First-principles data

Task: estimate the r2SCAN result for a random solid solution of V1−xCrx (x = 0.5) [Im-3m].
Answer: alloy formation energy relative to the end members 45.3 meV/atom, enthalpic interaction parameter 0.181 eV per shared site, mass per unit volume 6.67 g/cm³ and (V − V_Vegard)/V_Vegard -2.3 %

Task: estimate the r2SCAN result for a random solid solution of Ba2V0.5As1.5O7 [P-1].
Answer: alloy formation energy relative to the end members -1.2 meV/atom, enthalpic interaction parameter -0.035 eV per shared site, mass per unit volume 4.77 g/cm³ and (V − V_Vegard)/V_Vegard 0.1 %